crystal & symmetry & functional & result \\
\hline
alpha-Li$_{2}$IrO$_{3}$ & - & HSE06+D3 & volume of the conventional unit cell 206.9 Å³; number of atoms in the cell 24; volume per atom 8.620 Å³ \\
monoclinic Ir$_{3}$AgCu$_{4}$ & Cm, #8 & SevenNet-0 (machine-learned potential) & unit cell volume 221.6 Å³; number of atoms in the cell 16 \\
monoclinic HfSn$_{2}$GeO$_{8}$ & P2/m, #10 & PBE & cell volume 144.2 Å³; number of formula units Z 1; volume per atom 12.02 Å³ \\
trigonal Y$_{2}$O$_{2}$(O$_{2}$) & P3$_{1}$21, #152 & r2SCAN & conventional cell volume 230.9 Å³; number of atoms in the cell 18 \\
B2 ScPd & - & HSE06 & volume of the unit cell 35.80 Å³; number of formula units Z 1; volume per atom 17.90 Å³ \\
YLu2TaO7 & Cmcm & r2SCAN & unit cell volume (44 atoms) 564.7 Å³ \\
K2AgGaF6 & Fm-3m, #225 & CHGNet 0.3.0 (machine-learned potential) & unit cell volume (40 atoms) 654.1 Å³ \\
orthorhombic MoCr$_{2}$Si$_{6}$ & C222, #21 & SevenNet-l3i5 (machine-learned potential) & unit cell volume (18 atoms) 225.2 Å³ \\
cubic Rb$_{2}$PbMgF$_{6}$ & Fm$\bar{3}$m, #225 & r2SCAN & unit cell volume 681.6 Å³; number of atoms in the cell 40; volume per atom 17.04 Å³ \\
KSbS2 & C2/c & MACE-MPA-0 (machine-learned potential) & cell volume 501.6 Å³; number of atoms in the cell 16 \\
CsNi10Sn2Te4 & P4/mmm & r2SCAN+rVV10 & unit cell volume 346.1 Å³; number of atoms in the cell 17 \\
monoclinic ScMgAu$_{6}$ & C2/m, #12 & r2SCAN & volume of the unit cell (16 atoms) 282.1 Å³ \\